DFT results

At the r²SCAN+rVV10 level, monoclinic InIrSe₃ in C2/m shows a heat of formation of -0.47 eV atom⁻¹.
At the r²SCAN+rVV10 level, Ca8Bi5At in I-4 shows a heat of formation of -1.14 eV atom⁻¹.
At the DFT-r2SCAN level, triclinic LiY₉W₄O₂₄ in P-1 shows a heat of formation of -3.26 eV atom⁻¹.
At the DFT-r2SCAN level, hexagonal K₃NaIr₂O₉ in P6₃/mmc shows a heat of formation of -1.22 eV atom⁻¹.
At the DFT-r2SCAN level, Sr2Mg3GaSn4 in P-4m2 shows a heat of formation of -0.42 eV atom⁻¹.
At the DFT-PBEsol level, tetragonal BaZrPb₂O₆ in P4mm shows a heat of formation of -2.12 eV atom⁻¹.
At the DFT-r2SCAN level, rhombohedral ZrNi₉Zn₂ in R-3m shows a heat of formation of -0.15 eV atom⁻¹.
At the DFT-r2SCAN level, orthorhombic Sc₆Fe₂Sn in Immm shows a heat of formation of -0.23 eV atom⁻¹.
According to DFT-r2SCAN, monoclinic Ba₅(AsO₄)₂(SO₄)S in Pm has a heat of formation of -2.48 eV atom⁻¹.
At the DFT-r2SCAN level, tetragonal Mg₅Pt₄Zn₄ in I4/m shows a heat of formation of -0.63 eV atom⁻¹.
According to DFT-r2SCAN, hexagonal La₃AuSiS₇ in P6₃ has a heat of formation of -1.85 eV atom⁻¹.
At the HSEsol level, thio-LISICON Li₄GeS₄ shows a heat of formation of -1.18 eV atom⁻¹.
At the DFT-HSE06 level, cubic Al₂ScZn in F-43m (remark: doubtful: it includes the strain energy of another functional's geometry) shows a heat of formation of -0.14 eV atom⁻¹.
According to r²SCAN+U, Ag2CoCl6 in P21/c has a heat of formation of -0.67 eV atom⁻¹.
At the HSE06+D3(BJ) level, monoclinic Hf₂SnPtSe₈ in P2/m shows a heat of formation of -0.91 eV atom⁻¹.
At the r²SCAN+U+rVV10 level, TiSnO2 in R-3m shows a heat of formation of -2.28 eV atom⁻¹.
At the r²SCAN+rVV10 level, triclinic K₄CoP₂S₈ in P-1 shows a heat of formation of -0.96 eV atom⁻¹.
At the SevenNet-0 (machine-learned potential) level, AlGa3Se2S2Te2 in P1 shows a heat of formation of -0.64 eV atom⁻¹.
At the r²SCAN+rVV10 level, Ac2NSeBr in C2/m shows a heat of formation of -2.09 eV atom⁻¹.
At the DFT-r2SCAN level, monoclinic Na₄AcO₄ in C2/m shows a heat of formation of -1.87 eV atom⁻¹.
According to DFT-PBEsol, rhombohedral BaCuNiGa in R3m has a heat of formation of -0.21 eV atom⁻¹.
According to HSEsol, monoclinic In₂HfS₃ in P2₁/m has a heat of formation of -1.05 eV atom⁻¹.
At the r²SCAN+rVV10 level, monoclinic C₇H₂N₄O₄ in P2₁/c shows a heat of formation of 0.12 eV atom⁻¹.
According to r²SCAN+rVV10, rhombohedral CdAlSbS in R3m has a heat of formation of -0.56 eV atom⁻¹.
At the DFT-r2SCAN level, tetragonal SrGe₃ in I4/mmm shows a heat of formation of -0.29 eV atom⁻¹.
According to DFT-r2SCAN, monoclinic Na₂SrMg(PO₄)₂ in P2₁/c has a heat of formation of -2.81 eV atom⁻¹.
At the DFT-r2SCAN level, tetragonal germanium ditelluride in I-42d shows a heat of formation of -0.04 eV atom⁻¹.
At the DFT-r2SCAN level, YZrCu2Ga2 in P-6m2 shows a heat of formation of -0.55 eV atom⁻¹.
At the DFT-PBE level, kamiokite (Fe₂Mo₃O₈) shows a heat of formation of -1.63 eV atom⁻¹.
At the MACE-MPA-0 (machine-learned potential) level, rhombohedral Al₆Ge₅ in R-3c shows a heat of formation of 0.07 eV atom⁻¹.
At the DFT-r2SCAN level, trigonal Ti₆O in P-31m shows a heat of formation of -0.88 eV atom⁻¹.
At the DFT-r2SCAN level, monoclinic Ca₃CuGa₃ in C2/m shows a heat of formation of -0.45 eV atom⁻¹.